Simulation summary

With PBEsol+DMFT, we obtain for Al5Co6Ti (Cmmm) a Sommerfeld coefficient γ of 27.56 mJ/(mol K²). With PBEsol+DMFT, we obtain for GaCo4Lu (F-43m) a Sommerfeld coefficient γ of 68.46 mJ/(mol K²). Calculations on TiBr2Cl (Amm2) (+1% biaxial strain in the (100) plane, other dimensions held) with PBEsol+DMFT yield a Sommerfeld coefficient γ of 15.712 mJ/(mol K²). With PBEsol+DMFT, we obtain for W5V2 (C2/m) a Sommerfeld coefficient γ of 7.518 mJ/(mol K²). With PBEsol+DMFT, we obtain for the (10-11) surface of IrCo (P-3m1) (8.8 Å film) a Sommerfeld coefficient γ of 30.88 mJ/(mol K²). Calculations on NiSi2P3 (Cm) (Cm-type ordering) with PBEsol+DMFT yield a Sommerfeld coefficient γ of 5.400 mJ/(mol K²). Calculations on ZnCoRhTa (I-4m2) (20 GPa) with PBEsol+DMFT yield a Sommerfeld coefficient γ of 3.464 mJ/(mol K²). With PBEsol+DMFT, we obtain for Pt2IrTi (P4/mmm) a Sommerfeld coefficient γ of 5.812 mJ/(mol K²). Calculations on Heusler AlCo2Nb (Fm-3m) (-1.5% [001] uniaxial strain, lateral dimensions fixed) with PBEsol+DMFT yield a Sommerfeld coefficient γ of 24.960 mJ/(mol K²). Calculations on Ti2C (R-3m) with PBEsol+DMFT yield a Sommerfeld coefficient γ of 5.631 mJ/(mol K²). With PBEsol+DMFT, we obtain for V2NbSb (Cmcm) a Sommerfeld coefficient γ of 10.128 mJ/(mol K²). With PBEsol+DMFT, we obtain for Li2Rh3 (R-3m) (with the lattice vectors of Rh3Ni2) a Sommerfeld coefficient γ of 9.245 mJ/(mol K²).